Simulation summary

HSEsol run on CuGePS (R3m) finished: unit cell volume (hexagonal axes, 12 atoms) = 220.2 Å³, volume per atom = 18.35 Å³
r2SCAN+rVV10 run on InMoO4 (Cmmm) finished: unit cell volume = 143.3 Å³, number of atoms in the cell = 12
r2SCAN+U run on Fe9Si3O16 (Pm) finished: volume of the conventional unit cell (Z = 1) = 285.9 Å³
r2SCAN+rVV10 run on Zr2BBr2 (R-3m) finished: cell volume (hexagonal axes) = 315.6 Å³, number of formula units Z = 3
GGA-PBEsol run on Na2LiCa6N3S3 (C2/m) finished: unit cell volume = 563.4 Å³, number of atoms in the cell = 30
HSE run on Sc2CSe (R-3m) finished: unit cell volume (hexagonal axes) = 194.8 Å³, number of atoms in the cell = 12
r²SCAN run on ScCo4B4 (I41/acd) finished: cell volume = 660.2 Å³, number of atoms in the cell = 72
r2SCAN+U+rVV10 run on Na2Ni3O5 (P-1) finished: volume of the conventional unit cell = 189.4 Å³, number of atoms in the cell = 20
GFN1-xTB (tight binding) run on diamond-cubic germanium finished: cell volume = 195.1 Å³, number of atoms in the cell = 8, volume per atom = 24.39 Å³
PET-OMat-S (machine-learned potential) run on SrIn2Se4 (I422) finished: volume of the unit cell = 424.2 Å³, number of formula units Z = 2
r²SCAN run on CsLaBi2O7 (P4/mmm) finished: unit cell volume (Z = 1) = 192.7 Å³, volume per atom = 17.52 Å³
MACE-MPA-0+D3(BJ) (machine-learned potential) run on anatase-type tin dioxide finished: volume of the unit cell = 166.2 Å³, number of formula units Z = 4
rSCAN run on Mg4SeSTe2 (Pm) finished: unit-cell volume = 228.7 Å³, number of formula units Z = 1, volume per atom = 28.59 Å³
r²SCAN run on Ti5V7Ge8C8 (P-3m1) finished: conventional cell volume (Z = 1) = 347.8 Å³
GGA-PBEsol run on Sc4N3 (I4/mmm) finished: cell volume V = 179.7 Å³, number of atoms in the cell = 14
rev-vdW-DF2 run on Ca3STe2 (I4/mmm) finished: cell volume (12 atoms) = 345.8 Å³, volume per atom = 28.82 Å³